Crystal & Space group & System & Method & Result \\
\hline
ordered Sn0.5Ge0.25Si0.25 & P-4m2, No. 115 & (001) in-plane biaxial strain of +1.2% & GFN1-xTB (tight binding) & energy difference ΔE with respect to the unstrained lattice 1.758 meV atom⁻¹; average of the two in-plane principal stresses (tension taken as positive) 0.849 GPa \\
As2BGa & R3m, No. 160 & (0001) in-plane biaxial strain of -0.75% & LAK & energy difference ΔE with respect to the unstrained lattice 1.393 meV atom⁻¹; average of the two in-plane principal stresses (tension taken as positive) -1.606 GPa \\
ordered Ge0.5Si0.5C & P-4m2, No. 115 & (100) in-plane biaxial strain of +1% & GFN1-xTB (tight binding) & energy difference ΔE with respect to the unstrained lattice 3.028 meV atom⁻¹; average of the two in-plane principal stresses (tension taken as positive) 4.058 GPa \\
zinc-blende BP & F-43m & -3% biaxial strain in the (001) plane & PET-OMat-S (machine-learned potential) & energy difference ΔE with respect to the unstrained lattice 25.41 meV atom⁻¹; average of the two in-plane principal stresses (tension taken as positive) -12.07 GPa \\
orthorhombic S2Si & Ibam, No. 72 & +2.4% biaxial strain in (100), no Poisson relaxation & MACE-MPA-0+D3(BJ) (machine-learned potential) & energy difference ΔE with respect to the unstrained lattice 6.520 meV atom⁻¹; average of the two in-plane principal stresses (tension taken as positive) 1.686 GPa \\
bcc K & - & under uniaxial strain of -1% in the [110] direction & MACE-MPA-0 (machine-learned potential) & energy difference ΔE with respect to the unstrained lattice 0.081 meV atom⁻¹; uniaxial tensile stress (negative in compression) -0.034 GPa \\
Cs2O12SrV4 & P4/mmm, No. 123 & under uniaxial strain of +3% in the [001] direction & r2SCAN & energy difference ΔE with respect to the unstrained lattice 3.131 meV atom⁻¹; uniaxial tensile stress (negative in compression) 1.881 GPa \\
sphalerite SeZn & - & +2% axial strain along [111] at fixed cross-section & PBE & energy difference ΔE with respect to the unstrained lattice 3.659 meV atom⁻¹; uniaxial tensile stress (negative in compression) 1.937 GPa \\
zinc-blende InP & - & +1.5% biaxial strain in (111), no Poisson relaxation & MACE-MPA-0 (machine-learned potential) & energy difference ΔE with respect to the unstrained lattice 5.936 meV atom⁻¹; average of the two in-plane principal stresses (tension taken as positive) 2.297 GPa \\
AlBN2 & P3m1, No. 156 & (10-10) in-plane biaxial strain of +1.2% & AM05 & energy difference ΔE with respect to the unstrained lattice 4.226 meV atom⁻¹; average of the two in-plane principal stresses (tension taken as positive) 6.688 GPa \\
ordered Si0.5Ge0.5 & P-3m1, No. 164 & (0001) in-plane biaxial strain of +3% & SCAN & energy difference ΔE with respect to the unstrained lattice 24.71 meV atom⁻¹; average of the two in-plane principal stresses (tension taken as positive) 5.743 GPa \\
GeSi3 & P3m1 & -3% biaxial strain in the (0001) plane, other dimensions held & GFN1-xTB (tight binding) & energy difference ΔE with respect to the unstrained lattice 27.94 meV atom⁻¹; average of the two in-plane principal stresses (tension taken as positive) -7.102 GPa \\
diamond (C) & - & under uniaxial strain of +0.8% in the [001] direction & PBE & energy difference ΔE with respect to the unstrained lattice 1.169 meV atom⁻¹; uniaxial tensile stress (negative in compression) 8.190 GPa \\
NaInSe2 & R-3m & +1.2% biaxial strain in the (0001) plane & PBE+rVV10L & energy difference ΔE with respect to the unstrained lattice 2.007 meV atom⁻¹; average of the two in-plane principal stresses (tension taken as positive) 1.110 GPa \\
BaCu2Se2 & I4/mmm, No. 139 & (001) in-plane biaxial strain of -1.5% & MACE-MPA-0 (machine-learned potential) & energy difference ΔE with respect to the unstrained lattice 2.509 meV atom⁻¹; average of the two in-plane principal stresses (tension taken as positive) -1.239 GPa \\
ordered Mg0.5Zn0.5O & R-3m, No. 166 & +1.6% axial strain along [1-100] at fixed cross-section & LDA & energy difference ΔE with respect to the unstrained lattice 2.539 meV atom⁻¹; uniaxial tensile stress (negative in compression) 5.413 GPa \\
fcc Cu & - & (001) in-plane biaxial strain of -0.8% & MACE-MPA-0 (machine-learned potential) & energy difference ΔE with respect to the unstrained lattice 0.514 meV atom⁻¹; average of the two in-plane principal stresses (tension taken as positive) -0.883 GPa \\
4H-Ge & - & (0001) in-plane biaxial strain of -1% & GFN1-xTB (tight binding) & energy difference ΔE with respect to the unstrained lattice 2.212 meV atom⁻¹; average of the two in-plane principal stresses (tension taken as positive) -1.453 GPa \\
AsB2N & P-4m2, No. 115 & under uniaxial strain of +1.5% in the [110] direction & PET-OMat-S (machine-learned potential) & energy difference ΔE with respect to the unstrained lattice 2.198 meV atom⁻¹; uniaxial tensile stress (negative in compression) 4.937 GPa \\
3R-AgInO2 & - & +1% biaxial strain in (0001), no Poisson relaxation & PBEsol & energy difference ΔE with respect to the unstrained lattice 1.703 meV atom⁻¹; average of the two in-plane principal stresses (tension taken as positive) 2.362 GPa \\
Au & Fm-3m & +2% biaxial strain in the (001) plane & PET-OMat-S (machine-learned potential) & energy difference ΔE with respect to the unstrained lattice -0.330 meV atom⁻¹; average of the two in-plane principal stresses (tension taken as positive) -0.272 GPa \\
O6Pb2SnTi & Fm-3m, No. 225 & -2.25% biaxial strain in (001), no Poisson relaxation & PET-MAD-S 1.6 (machine-learned potential) & energy difference ΔE with respect to the unstrained lattice 18.27 meV atom⁻¹; average of the two in-plane principal stresses (tension taken as positive) -10.75 GPa \\
wurtzite CdSe & P6_3mc, No. 186 & (0001) in-plane biaxial strain of -0.75% & vdW-DF-C09 & energy difference ΔE with respect to the unstrained lattice 0.754 meV atom⁻¹; average of the two in-plane principal stresses (tension taken as positive) -0.568 GPa \\
AsB3N2 & I-4m2, No. 119 & (001) in-plane biaxial strain of -0.8% & PBE & energy difference ΔE with respect to the unstrained lattice 1.910 meV atom⁻¹; average of the two in-plane principal stresses (tension taken as positive) -4.423 GPa \\